{"formula": "La6Sb2Te3Se", "sg": "C2/m, no. 12", "xc": "r2SCAN+rVV10", "ρλ along the worst axis [×10⁻¹⁶ Ω m²]": 32.4}
{"formula": "Ruddlesden–Popper Sr4Ru3O10", "sg": "Cmce, no. 64", "xc": "r2SCAN", "shear modulus of elasticity [GPa]": 67}
{"formula": "C4S6", "sg": "P21/c, no. 14", "case": "under 6 GPa pressure", "xc": "DSH", "theoretical band gap [eV]": 1.9}
{"formula": "V2PdGa", "sg": "P4/mmm, no. 123", "xc": "r2SCAN", "N(EF) [per eV per atom]": 0.47}
{"formula": "delafossite CuFeO2", "xc": "r2SCAN+U", "average Bader volume of Cu [Å³]": 14.7, "average Bader volume of Fe [Å³]": 7.6, "average Bader volume of O [Å³]": 11.7}
{"formula": "Ca4HfPtO8", "sg": "P2/m, no. 10", "xc": "r2SCAN", "theoretical band gap [eV]": 1.6}
{"formula": "MgHfPdZn", "sg": "F-43m, no. 216", "xc": "r2SCAN", "unscreened Drude plasma frequency ħω_p [eV]": 4.56, "lowest bulk plasmon energy [eV]": 13.34, "plasmonic FOM (−Re ε/Im ε) at 633 nm": 0.32, "fraction of incident sunlight absorbed by an opaque specimen [%]": 42, "light transmittance τv of a 10 nm layer [%]": 41, "absorptive part ε2 of the interband dielectric function averaged from 800 to 2500 nm": 41}
{"formula": "CeCo4B4-type LuRh4B4", "xc": "r2SCAN", "400–700 nm absorption cross section per volume of a sphere in water in the small-particle limit [μm²/μm³]": 14, "700–1350 nm absorption cross section per volume of a sphere in water in the small-particle limit [μm²/μm³]": 5.2}
{"formula": "Na2PbPa2O7", "sg": "Imm2, no. 44", "xc": "r2SCAN", "hull distance [meV atom⁻¹]": 68, "cohesion energy [eV per atom]": 6.04, "volumetric mass density [g/cm^3]": 7.01, "E_form (SOC) [eV per atom]": -2.896}
{"formula": "ScAuZn", "sg": "Immm, no. 71", "xc": "r2SCAN", "average net Bader charge per Sc atom [e]": 1.61, "average net Bader charge per Au atom [e]": -1.40, "average net Bader charge per Zn atom [e]": -0.21}
{"formula": "Ti4WIr3", "sg": "I4/mmm, no. 139", "xc": "PBEsol+SOC", "free-carrier plasma frequency [eV]": 3.5, "⟨v_F²⟩^(1/2) [×10⁶ m/s]": 0.34, "total DOS at the Fermi level (both spins) [per eV per atom]": 0.59, "electron-phonon coupling parameter λep": 0.45, "transport electron-phonon coupling constant": 0.48, "median phonon energy weighted by α_tr²F(ω)/ω [meV]": 13}
{"formula": "Ag2Li2TiS4", "sg": "I-42m", "case": "-1% uniaxial strain along [001]", "xc": "PBEsol", "median optical transition energy E_med [eV]": 4.014, "strain energy Es [meV atom⁻¹]": 0.221, "uniaxial stress (tension positive) [GPa]": -0.310}
{"formula": "Ba8IrAg2Au", "sg": "P2/m, no. 10", "xc": "r2SCAN", "C11 [GPa]": 20.0, "C12 [GPa]": 9.8, "C13 [GPa]": 14.0, "C22 [GPa]": 25.9, "C23 [GPa]": 14.6, "C33 [GPa]": 25.5}
{"formula": "YInN", "sg": "P3m1, no. 156", "case": "(2,2) superlattice", "xc": "r2SCAN", "near-Fermi-level density of states (DOS, window half-width ≈ 0.4 eV) [states/eV per atom]": 0.396}
{"formula": "Ca2Co2SnSi", "sg": "P21/m, no. 11", "case": "(2,2) superlattice", "xc": "r2SCAN", "theoretical band gap [eV]": 0.0}
{"formula": "MgAl2SeS2Te", "sg": "P1, no. 1", "xc": "SevenNet-0 (machine-learned potential)", "minimum optical phonon frequency ω_min at the Γ point (imaginary modes negative) [cm-1]": 76.10}
{"formula": "Hf2Ru5AlB2", "sg": "P4/mbm, no. 127", "xc": "r2SCAN", "Al NQCC (absolute value) [MHz]": 2.85, "highest pure quadrupole resonance frequency of aluminum [MHz]": 0.854, "electric field gradient (EFG) Vzz at boron nuclei [×10²¹ V/m²]": 0.13, "quadrupole asymmetry parameter for boron": 0.29, "B NQCC (absolute value) [MHz]": 0.128, "highest pure quadrupole resonance frequency of boron [MHz]": 0.065}
{"formula": "La2WO6", "sg": "Pmn21, no. 31", "case": "W(La) defect, Wyckoff position 4b at (0.16, 0.01, 0.51)", "xc": "r2SCAN with HSE06 band edges", "remark": "further charges may be stable", "trap level Et − Ev (+3/+2) [eV]": 3.16, "trap level Et − Ev (+2/+1) [eV]": 3.63}
{"formula": "Na3PaF8", "sg": "I4/mmm", "xc": "r2SCAN", "ν of the strongest IR band [cm-1]": 398, "intensity of the strongest IR band [km/mol]": 903, "sum of infrared (IR) band intensities [km/mol]": 2636, "ωLO,max [cm-1]": 516}
{"formula": "Pb2Sn2MgCdSe6", "sg": "C2, no. 5", "xc": "TASK", "theoretical min. direct gap [eV]": 1.187}
{"formula": "Sr2PuHfN4", "sg": "P2/m, no. 10", "xc": "r2SCAN", "N(EF) [per eV per atom]": 0.010}
{"formula": "La2ScTe", "sg": "Cmme, no. 67", "xc": "PBEsol", "remark": "without LO-TO splitting", "highest Γ-point phonon frequency [cm-1]": 176}
{"formula": "BaV8O21", "sg": "P-1, no. 2", "case": "W(V) defect, 2i Wyckoff site with reduced coordinates (0.46, 0.18, 0.08)", "xc": "r2SCAN with HSE06 band edges", "remark": "further charges may be stable", "trap level Et − Ev (+1/0) [eV]": 2.26}
{"formula": "CrB-type NiB", "xc": "r2SCAN", "E_f [eV per atom]": -0.2, "experimental value": "formation enthalpy -46.4 kJ/mol, or -0.24 eV/atom (orthorhombic, 298 K)"}
{"formula": "SrSn3Se4", "sg": "Pm, no. 6", "xc": "phonons at Γ and the response to a field (r2SCAN+rVV10)", "AMSET input static dielectric constant ε0": 35.1, "effective polar-optical-phonon (POP) energy [meV]": 18}
{"formula": "Hf3Rh2Au3", "sg": "P-62m", "xc": "r2SCAN", "electric field gradient (EFG) Vzz at hafnium nuclei [×10²¹ V/m²]": 16.4, "Hf NQCC (absolute value) [MHz]": 1340, "highest pure quadrupole resonance frequency of hafnium [MHz]": 287, "electric field gradient (EFG) Vzz at rhodium nuclei [×10²¹ V/m²]": 11.5, "quadrupole asymmetry parameter for rhodium": 0.00}
{"formula": "MnRe deposited on a-ZrO2", "xc": "r2SCAN", "remark": "a learned potential made the glass", "metal work function after separation from the dielectric [eV]": 4.367, "work of separation with slabs frozen at the interface geometry [J/m^2]": 2.919}
{"formula": "Ba3Sn2O7", "sg": "I4/mmm, no. 139", "case": "H(i) defect", "xc": "HSE06", "remark": "further charges may be stable", "trap level Et − Ev (+1/-1) [eV]": 3.50, "trap depth Ec − Et (+1/-1) [eV]": 0.04}
{"formula": "BaSiN2", "sg": "Cmce", "case": "Ba vacancy", "xc": "r2SCAN with HSE06 band edges", "remark": "further charges may be stable", "trap level Et − Ev (-1/-2) [eV]": 0.70, "trap depth Ec − Et (-1/-2) [eV]": 3.42}
{"formula": "Ba2SeH2", "sg": "I4/mmm", "case": "+1.6% uniaxial strain along [100], other dimensions held", "xc": "r2SCAN", "conduction-band effective mass [mₑ]": 0.50}
{"formula": "Mg2TaN3", "sg": "C2/c", "case": "-0.75% uniaxial strain along [010]", "xc": "mBEEF", "volume per atom [Å³ per atom]": 12}
{"formula": "Hf2Pd3Pt3", "sg": "Pmmm", "xc": "r2SCAN", "volume per atom [Å³ per atom]": 16}